DFT results

Ag₂Ba₂S₅U in C2/m
functional: r²SCAN+rVV10
hull distance: 0.0 meV atom⁻¹
E_coh per atom: 4.85 eV/atom
crystal density: 5.87 g/cc
formation energy per atom including spin-orbit coupling: -1.631 eV/atom

GdIrO₆Rb₂ in Fm3̄m
functional: r2SCAN meta-GGA
absolute value of the nuclear quadrupole coupling constant of gadolinium: 8.95 MHz
highest Gd NQR frequency: 4.47 MHz
electric field gradient Vzz at O: 6.59 ×10²¹ V/m²
EFG asymmetry parameter η at the O site: 0.08
absolute value of the nuclear quadrupole coupling constant of oxygen: 4.08 MHz
highest O NQR frequency: 1.22 MHz

CdO₇P₂Rb₂ in P2₁/c, neutral vacant O site, Wyckoff position 4e at (0.24, 0.66, 0.18), O-rich limit
functional: r2SCAN meta-GGA
formation energy: 4.10 eV

AsClSr₂ in R3̄m, +3% biaxial strain parallel to (0001)
functional: vdW-DF2
calculated smallest direct gap: 0.971 eV

LiSbSr in Pnma, electrons in the conduction band
functional: r²SCAN+SOC
remark: The undoped crystal's own electrons and holes change the coefficient by 10 μV/K or more up to 10¹⁸ per cm³ at 900 K, and the second set's often at heavier doping and lower temperature too. Those values hang on the gap, and on giving electrons and holes the same relaxation time. r2SCAN usually makes a gap too narrow. HSE06 gives these bands a gap of 1.01 eV
thermoelectric power at 300 K and a carrier density of 1e+18 cm⁻³: -438 μV K⁻¹
thermoelectric power at 300 K and a carrier density of 1e+19 cm⁻³: -247 μV K⁻¹
thermoelectric power at 300 K and a carrier density of 1e+20 cm⁻³: -112 μV K⁻¹
thermoelectric power at 300 K and a carrier density of 1e+21 cm⁻³: -40 μV K⁻¹

Ag₃FeO₈Pd₃ in C2/m
functional: r²SCAN+U
total magnetic moment per atom: 0.00 μ_B/atom

wurtzite AlN, strained +3.38% in shear between [0001] and [112̄0]
functional: B3LYP
calculated electronic band gap: 6.17 eV
experimental value: unstrained AlN (adamantine, P63mc): band gap 6.2 eV (300 K)

Cu₃LaZn in I4mm
functional: r2SCAN meta-GGA
C11: 106 GPa
C12: 80.0 GPa
C13: 75.6 GPa
C33: 115 GPa
C44: 12.0 GPa
C66: 0.1 GPa

AsGeTe in Pnna, temp. 600 K
functional: r²SCAN+rVV10
50% thermal conductivity accumulation frequency: 27 cm-1
90% thermal conductivity accumulation frequency: 84 cm-1

Li₄N₃P in Cc
functional: HSE06 hybrid DFT
calculated Eg^dir: 4.06 eV
calculated band gap in the presence of spin-orbit coupling: 3.47 eV

Ta6V5Ru in Immm
functional: r2SCAN meta-GGA
B0: 185 GPa

BaBi₃ in Pm3̄m, (311) surface, film 6.1 angstroms in thickness
functional: r²SCAN+SOC
workfunction: 3.31 eV

amorphous Ni-Ti (35 at.% Ti, balance Ni)
functional: r2SCAN meta-GGA
remark: a learned potential made the glass; some cells are partly ordered
volumetric mass density: 7.32 g/cc

Al₂CoPt₂RuTi₂ in C222
functional: TM
calculated electronic band gap: 0.00 eV

CaO₆RuSn in P3̄1c, temp. 300 K
functional: r2SCAN meta-GGA
remark: metallic, and in good metals electrons carry most of the heat; the lattice part leaves out scattering by electrons, so may be too high
lattice thermal conductivity: 4.5 W/m-K
lattice thermal conductivity κ_pure of isotopically pure material: 4.5 W/m-K
lattice thermal conductivity at a grain size of 100 nm: 3.1 W/m-K
thermal diffusivity α (lattice only): 1.8 mm²/s
isochoric heat capacity Cv: 2.44 MJ/(m³ K)
heat-capacity-weighted relative anharmonic linewidth (% of phonon frequency): 2.4

amorphous silicon sodium aluminum oxide (Si₀.₅₄Na₀.₃Al₀.₁₆O₁.₄₇)
functional: r²SCAN+rVV10
remark: a learned potential made the glass
ion-clamped dielectric constant: 2.23
static dielectric constant: 6.09

Hf2ZrNi4P4 in Pm
functional: r2SCAN meta-GGA
density of states at the Fermi energy including spin-orbit interaction: 0.18 per eV per atom
binding energy per atom relative to free atoms (SOC included): 5.53 eV/atom

Mo₂Na₂O₇ in Cmce, (111) surface
functional: r2SCAN meta-GGA
surface energy γ: 0.53 J m-2

Nb₄S₂Se₂Ta in C2/m
functional: r2SCAN meta-GGA
electric field gradient Vzz at S: 2.06 ×10²¹ V/m²
EFG asymmetry parameter η at the S site: 0.32
absolute value of the nuclear quadrupole coupling constant of sulfur: 3.45 MHz
highest S NQR frequency: 1.76 MHz

Co₂HfSi₂V in Pmn2₁
functional: DFT-LDA
remark: doubtful: it includes the strain energy of another functional's geometry
ΔE_mix vs. Pnma HfCoSi and Pnma VCoSi: 32.55 meV atom⁻¹

GdSb in Fm3̄m
functional: r²SCAN+rVV10
450 nm reflectance: 37 %
550 nm reflectance: 39 %
633 nm reflectance: 40 %
650 nm reflectance: 40 %

GaRh₃ in Fm3̄m
functional: GGA-PBEsol
remark: doubtful: the cell is unstable against strain in DFT
elastic tensor component C11: 93.25 GPa
elastic tensor component C12: 292.5 GPa
elastic tensor component C44: -8.67 GPa

BPt in R3̄m
functional: r2SCAN meta-GGA
resistivity × MFP, worst axis: 39.8 ×10⁻¹⁶ Ω m²

BaCaGa₄O₈ in P3̄1m
functional: r2SCAN meta-GGA
remark: without LO-TO splitting
highest-frequency Γ mode without LO–TO splitting: 846 cm-1

Au₄CaSr₂Zn₃ in P4̄m2
functional: r2SCAN meta-GGA
imaginary part of the interband dielectric function at 0.5 eV: 103
imaginary part of the interband dielectric function at 0.75 eV: 57
imaginary part of the interband dielectric function at 1 eV: 33
imaginary part of the interband dielectric function at 1.25 eV: 29
imaginary part of the interband dielectric function at 1.5 eV: 20
imaginary part of the interband dielectric function at 2 eV: 13

Rb in Fm-3m
functional: r2SCAN meta-GGA
daylight transmittance of a 10 nm film: 94 %
average interband ε₂ between 800 and 2500 nm: 0.17

B₂Ba₂CaPt₇ in R3̄m
functional: r2SCAN meta-GGA
N(EF): 0.17 per eV per atom

2H-Se₂W, W-site Mo adjacent to a vacant Se site
functional: HSE06 hybrid DFT
Eb ((Mo_W-Va_Se)[0] from Mo_W[0] + Va_Se[0], isolated defects minus complex): -0.03 eV
Eb ((Mo_W-Va_Se)[-1] from Mo_W[0] + Va_Se[-1], isolated defects minus complex): 0.20 eV

O₅Ti₄ in I4/m, -2% biaxial strain parallel to (001)
functional: r2SCAN meta-GGA
calculated electronic band gap: 0.00 eV

Cl₄F₂K₂Ru in C2/m
functional: HSE06 hybrid DFT
calculated Eg^dir: 2.41 eV

Cu₂O₁₀Se₂Tl in C2/m
functional: r2SCAN meta-GGA
spin polarization P of the electric current: -100 %

film of rhombohedral Ni₃S₂(101̄1) on rhombohedral CsGeI₃(112̄0)
functional: r²SCAN+rVV10
remark: this method failed a lab check: work of separation
work per unit area to separate the interface into two free surfaces: 0.36 J m-2